Calculated properties

With r2SCAN+rVV10, we obtain for Ruddlesden-Popper Sr$_{2}$ZrO$_{4}$ a magnetic moment of 0.00 μB/formula unit.

Calculations on HoPt$_{2}$Si in Pnma, No. 62 with DFT (r2SCAN) (remark: 4f moments left out) yield a magnetic moment of 0.00 μB/formula unit.

With DFT (r2SCAN), we obtain for Ba$_{4}$YBi$_{2}$NbO$_{12}$ in P2/m, No. 10 a magnetic moment of 0.00 μB/formula unit.

Calculations on Sr4Ca3Co4Sn(PO4)8 in P1 with r2SCAN+U yield a magnetic moment of 0.00 μB/formula unit.